Computed values

Within vdW-DF3-opt2, stannite-type silver zinc tin sulfide is found to have a volume of the unit cell of 365.0 Å³, a number of atoms in the cell of 16 and a volume per atom of 22.81 Å³.
rhombohedral Ag₂Ge₂O₃ [#166] was studied in DFT-PBEsol, where its unit-cell volume (hexagonal axes) equals 298.2 Å³ and its number of atoms in the cell equals 21.
Within r²SCAN+rVV10, orthorhombic InY₃Te₂ [#71] is found to have a unit-cell volume (12 atoms) of 351.5 Å³.
Within DFT-PBE, cubic InLi [#221] is found to have a cell volume of 40.13 Å³ and a number of atoms in the cell of 2.
cubic Ni₆La₆P₁₇ [#217] was studied in DFT (r2SCAN), where its unit-cell volume (58 atoms) equals 1060 Å³ and its volume per atom equals 18.27 Å³.
Within PET-OMat-S (machine-learned potential), tetragonal AlAu₂Pd₂ [#139] is found to have a cell volume (10 atoms) of 160.1 Å³ and a volume per atom of 16.01 Å³.
Within DFT-PBE, hexagonal cesium oxide (Cs₂O) [#189] is found to have a cell volume (Z = 3) of 293.0 Å³ and a volume per atom of 32.56 Å³.
Within DFT-PBE, alpha-zirconium [#194] is found to have a unit cell volume (2 atoms) of 46.77 Å³.
Within DFT (r2SCAN), delafossite CuGaO2 [R-3m] is found to have a cell volume V (hexagonal axes, Z = 3) of 131.7 Å³.
orthorhombic TiGe [#63] was studied in hybrid DFT (HSE06), where its cell volume V (8 atoms) equals 126.1 Å³.
rhombohedral RuBiO₃ [#161] was studied in DFT (r2SCAN), where its cell volume (hexagonal axes) equals 363.7 Å³, its number of atoms in the cell equals 30 and its volume per atom equals 12.12 Å³.
orthorhombic AlLi₅Cl₈ [#65] was studied in DFT (r2SCAN), where its cell volume V equals 530.0 Å³ and its number of atoms in the cell equals 28.
monoclinic SnAgLiF₆ [#7] was studied in DFT (r2SCAN), where its volume of the unit cell equals 243.5 Å³ and its number of formula units Z equals 2.
Pt2Ag3 [P42/m] was studied in EAM (force field), where its volume of the conventional unit cell equals 157.7 Å³ and its number of formula units Z equals 2.
Within MACE-MPA-0 (machine-learned potential), MgCdSn2O6 [R3] is found to have a unit cell volume (hexagonal axes) of 375.3 Å³ and a number of atoms in the cell of 30.
Within r²SCAN+rVV10, Cs2NaGdCl6 [Fm-3m] is found to have a volume of the unit cell (Z = 4) of 1222 Å³.
tetragonal Fe2B [I4/mcm] was studied in PBE+D3, where its conventional cell volume equals 104.9 Å³ and its number of formula units Z equals 4.
Within DFT-PBEsol, orthorhombic TaBiSr₂O₆ [#38] is found to have a volume of the unit cell of 328.0 Å³ and a number of atoms in the cell of 20.
cubic Li₈Se₃O [#221] was studied in PET-OMAD-S+D3(BJ) (machine-learned potential), where its cell volume (Z = 1) equals 167.3 Å³.
Within DFT (LDA), cubic Sn₇Si [#215] is found to have a volume of the conventional unit cell of 248.8 Å³, a number of formula units Z of 1 and a volume per atom of 31.10 Å³.
Within GFN1-xTB (tight binding), orthorhombic B₂NAs [#38] (remark: doubtful: it relaxed to a cell whose proportions differ from the given one's by over 8%) is found to have a volume of the conventional unit cell (Z = 2) of 93.12 Å³ and a volume per atom of 11.64 Å³.
orthorhombic PbGeSTe [#59] was studied in PET-OMAD-S (machine-learned potential), where its volume of the unit cell equals 205.1 Å³ and its number of formula units Z equals 2.
Within PET-OMAD-S (machine-learned potential), Sr4Zn2SbAsBi2 [Cm] is found to have a conventional cell volume of 624.4 Å³ and a number of atoms in the cell of 20.
hexagonal Ru₉Mo [#187] was studied in DFT-PBEsol, where its unit cell volume equals 135.2 Å³ and its number of atoms in the cell equals 10.
alpha-manganese(II,III) oxide was studied in r²SCAN+U, where its unit-cell volume (28 atoms) equals 316.7 Å³ and its volume per atom equals 11.31 Å³.
Within MACE-MPA-0 (machine-learned potential), PtIn7 [Fm-3m] is found to have a unit cell volume of 779.6 Å³ and a number of atoms in the cell of 32.
Rb2NaCrF6 [Fm-3m] was studied in DFT-PBE, where its conventional cell volume equals 627.6 Å³, its number of formula units Z equals 4 and its volume per atom equals 15.69 Å³.
orthorhombic HgPb₂S₃ [#71] was studied in PET-OMat-S (machine-learned potential), where its unit-cell volume (12 atoms) equals 303.9 Å³.
FeBi2 [I4/mcm] was studied in DFT (r2SCAN), where its cell volume (12 atoms) equals 286.8 Å³.
monoclinic AlHSe [#14] was studied in r²SCAN+rVV10, where its conventional cell volume (Z = 4) equals 205.0 Å³.
Within DFT (r2SCAN), Mn3Fe13 [Amm2] is found to have a volume of the conventional unit cell (Z = 2) of 386.6 Å³.
Cu2ThSb2 [P-3m1] was studied in r²SCAN+D3(BJ)-ATM+SOC, where its cell volume (Z = 1) equals 116.1 Å³.